Simulation summary

- MgPo (space group P63/mmc), temperature: 300: r²SCAN+rVV10 phonon thermal conductivity κph in the direction where it is highest, from the Boltzmann equation with r2SCAN at 300 K 1.79 W/(m K), average LTC at 300 K excluding isotope scattering, from r2SCAN Boltzmann transport calculations 1.59 W/(m K), proportion of heat-carrying phonon scattering due to four-phonon interactions in an r2SCAN BTE calculation at 300 K 14.6 %, thermal-conductivity-weighted median phonon mean free path at 300 K from r2SCAN BTE calculations 12.4 nm, a-axis lattice thermal conductivity at 300 K (r2SCAN, phonon BTE) 1.49 W/(m K), b-axis lattice thermal conductivity at 300 K from the Boltzmann transport equation with r2SCAN 1.49 W/(m K)
- rutile MnF2 (space group P42/mnm), temperature: 300: r²SCAN (remark: without scattering by spins) phonon thermal conductivity κph in the direction where it is highest, from the Boltzmann equation with r2SCAN at 300 K 8.43 W/(m K), average LTC at 300 K excluding isotope scattering, from r2SCAN Boltzmann transport calculations 6.77 W/(m K), a-axis lattice thermal conductivity at 300 K (r2SCAN, phonon BTE) 5.94 W/(m K), b-axis lattice thermal conductivity at 300 K from the Boltzmann transport equation with r2SCAN 5.94 W/(m K), c-axis κ_lat at 300 K from first-principles Boltzmann transport (r²SCAN) 8.43 W/(m K); vs expt.: thermal conductivity 7.7 W/(m K) (single crystal, along a, 300 K)
- Mg2GaPN4 (space group Pmn21): r²SCAN phonon thermal conductivity κph in the direction where it is highest, from the Boltzmann equation with r2SCAN at 300 K 50.43 W/(m K)
- ZnCoS2 (space group R3m), temperature: 300: r²SCAN+rVV10 (remark: without scattering by spins) phonon thermal conductivity κph in the direction where it is highest, from the Boltzmann equation with r2SCAN at 300 K 47.85 W/(m K), average LTC at 300 K excluding isotope scattering, from r2SCAN Boltzmann transport calculations 51.16 W/(m K), a-axis lattice thermal conductivity at 300 K (r2SCAN, phonon BTE) 47.85 W/(m K), b-axis lattice thermal conductivity at 300 K from the Boltzmann transport equation with r2SCAN 47.85 W/(m K), c-axis κ_lat at 300 K from first-principles Boltzmann transport (r²SCAN) 43.88 W/(m K)
- Sr4TiN4 (space group P-1): r²SCAN+rVV10 phonon thermal conductivity κph in the direction where it is highest, from the Boltzmann equation with r2SCAN at 300 K 3.21 W/(m K)
- Ca2TaNbO4F2 (space group Pbcm): r²SCAN phonon thermal conductivity κph in the direction where it is highest, from the Boltzmann equation with r2SCAN at 300 K 18.86 W/(m K)
- HgSiN2 (space group Pna2_1): r²SCAN phonon thermal conductivity κph in the direction where it is highest, from the Boltzmann equation with r2SCAN at 300 K 5.56 W/(m K)
- MgZn2O3 (space group R3m), temperature: 300: r²SCAN phonon thermal conductivity κph in the direction where it is highest, from the Boltzmann equation with r2SCAN at 300 K 37.99 W/(m K), average LTC at 300 K excluding isotope scattering, from r2SCAN Boltzmann transport calculations 35.99 W/(m K), proportion of heat-carrying phonon scattering due to four-phonon interactions in an r2SCAN BTE calculation at 300 K 8.7 %, thermal-conductivity-weighted median phonon mean free path at 300 K from r2SCAN BTE calculations 73.0 nm, a-axis lattice thermal conductivity at 300 K (r2SCAN, phonon BTE) 37.99 W/(m K), b-axis lattice thermal conductivity at 300 K from the Boltzmann transport equation with r2SCAN 37.99 W/(m K)